- La2MgRh3Si4 (P-4m2): r2SCAN meta-GGA average net Bader charge per La atom 1.55 e, average net Bader charge per Mg atom 1.55 e, average net Bader charge per Rh atom -1.30 e, average net Bader charge per Si atom -0.19 e
- MgHg2ZnSe4 (I-42m): r2SCAN meta-GGA heat of formation -0.69 eV/atom
- tetragonal strontium scandium bismuth sulfide Sr₂Sc₂Bi₂S (I4/mmm): r2SCAN+rVV10 bare Drude plasma energy 2.28 eV, unscreened plasma energy (minimum over polarisation directions) 1.46 eV, lowest-energy plasmon 13.00 eV, solar-weighted absorptance of an optically thick sample 63 %, T_vis of a 10 nm film 39 %, width of the energy range where the principal components of Re ε differ in sign 0.00 eV
- NbFePt6 (P4/mmm): r2SCAN meta-GGA magnetic moment 0.00 Bohr magnetons per atom